amorphous Si61Al15Mg13B11 oxynitride with 46% N by r2SCAN+rVV10 (remark: a learned potential made the glass) → optical relative permittivity ε_opt 3.06, static dielectric constant 7.13
amorphous Zn65In35 oxide by r2SCAN+rVV10 (remark: a learned potential made the glass) → optical relative permittivity ε_opt 4.50, static dielectric constant 14.8
non-crystalline Ge–As–Se (22 at.% Ge, 47 at.% As and 31 at.% Se) by r2SCAN+rVV10 (remark: a learned potential made the glass) → optical relative permittivity ε_opt 11.4, static dielectric constant 17.7
amorphous In46Sn31Si17Ge6 oxide by r2SCAN+rVV10 (remark: a learned potential made the glass) → optical relative permittivity ε_opt 3.85, static dielectric constant 12.5